{"compound": "C8H8CoN4O2S2", "space_group": "P2_1/c, No. 14", "method": "r2SCAN+rVV10", "hole mass (along a) [m_e]": 1.3, "hole mass (along b) [m_e]": 19}
{"compound": "CsHgIrF6", "space_group": "P312, No. 149", "method": "r2SCAN", "hole mass (in the ab plane) [m_e]": 36}
{"compound": "KBa2AcF8", "space_group": "I-4m2", "method": "r2SCAN", "hole mass (in the ab plane) [m_e]": 12}
{"compound": "NaLiTa2S4", "space_group": "P-3m1, No. 164", "method": "r2SCAN", "hole mass (in the ab plane) [m_e]": 0.65, "hole mass (along c) [m_e]": 0.51}